r²SCAN gives Sn4InAg3Ca2 (space group P-4m2) a plasma energy ħω_p of 4.28 eV, a √⟨v_F²⟩ of 8.83 ×10⁵ m/s, a resistivity–mean free path product (ρλ) of 25.7 ×10⁻¹⁶ Ω m², a lowest plasma frequency ωp of 1.57 eV, a ħω_p (max) of 5.12 eV and a ρ0λ along the best axis of 18.2 ×10⁻¹⁶ Ω m². r²SCAN gives Pd5Pt7 (space group C2/m) a plasma energy ħω_p of 5.30 eV, a √⟨v_F²⟩ of 3.40 ×10⁵ m/s, a resistivity–mean free path product (ρλ) of 7.31 ×10⁻¹⁶ Ω m², a lowest plasma frequency ωp of 3.89 eV, a ħω_p (max) of 6.32 eV and a ρ0λ along the best axis of 5.29 ×10⁻¹⁶ Ω m². r²SCAN predicts that Pd6Te (space group R-3m) has a plasma energy ħω_p of 4.52 eV, a √⟨v_F²⟩ of 4.24 ×10⁵ m/s, a resistivity–mean free path product (ρλ) of 11.0 ×10⁻¹⁶ Ω m², a lowest plasma frequency ωp of 3.83 eV, a ħω_p (max) of 4.83 eV and a ρ0λ along the best axis of 9.94 ×10⁻¹⁶ Ω m². r²SCAN predicts that Zn3MgSc (space group Cmcm) has a plasma energy ħω_p of 4.66 eV, a √⟨v_F²⟩ of 5.57 ×10⁵ m/s, a resistivity–mean free path product (ρλ) of 13.7 ×10⁻¹⁶ Ω m², a lowest plasma frequency ωp of 2.88 eV, a ħω_p (max) of 6.19 eV and a ρ0λ along the best axis of 8.59 ×10⁻¹⁶ Ω m². r²SCAN gives Ru2LaCaSi4 (space group Pm) a plasma energy ħω_p of 3.08 eV, a √⟨v_F²⟩ of 4.52 ×10⁵ m/s, a resistivity–mean free path product (ρλ) of 25.5 ×10⁻¹⁶ Ω m², a lowest plasma frequency ωp of 1.99 eV, a ħω_p (max) of 3.66 eV and a ρ0λ along the best axis of 18.1 ×10⁻¹⁶ Ω m². r²SCAN predicts that AgAuGa (space group P-6m2) has a plasma energy ħω_p of 7.19 eV, a √⟨v_F²⟩ of 10.3 ×10⁵ m/s, a resistivity–mean free path product (ρλ) of 11.0 ×10⁻¹⁶ Ω m², a lowest plasma frequency ωp of 6.14 eV, a ħω_p (max) of 7.66 eV and a ρ0λ along the best axis of 10.2 ×10⁻¹⁶ Ω m². r²SCAN gives CaPtGeSi (space group Cmcm) a plasma energy ħω_p of 4.94 eV, a √⟨v_F²⟩ of 7.02 ×10⁵ m/s, a resistivity–mean free path product (ρλ) of 15.4 ×10⁻¹⁶ Ω m², a lowest plasma frequency ωp of 3.30 eV, a ħω_p (max) of 5.87 eV and a ρ0λ along the best axis of 10.5 ×10⁻¹⁶ Ω m². r²SCAN predicts that Pt12ZrSc3 (space group P4/mmm) has a plasma energy ħω_p of 3.85 eV, a √⟨v_F²⟩ of 3.90 ×10⁵ m/s, a resistivity–mean free path product (ρλ) of 15.2 ×10⁻¹⁶ Ω m², a lowest plasma frequency ωp of 3.28 eV, a ħω_p (max) of 4.10 eV and a ρ0λ along the best axis of 13.4 ×10⁻¹⁶ Ω m².